Calculated properties

Formula & Space group & Method & Result \\
\hline
ZnCr$_2$Se$_4$ & Fd$\bar{3}$m & revTPSS & conventional cell volume (56 atoms) 1157 Å³; volume per atom 20.66 Å³ \\
NbVCr$_4$ & F$\bar{4}$3m & PET-OMat-S (machine-learned potential) & cell volume V 319.0 Å³; number of formula units Z 4; volume per atom 13.29 Å³ \\
SrPbO$_3$ & Imma & DFT-PBEsol & unit-cell volume (Z = 4) 296.8 Å³ \\
Bi2WO6 & Aea2 & PET-OMat-S (machine-learned potential) & cell volume V (Z = 4) 518.9 Å³ \\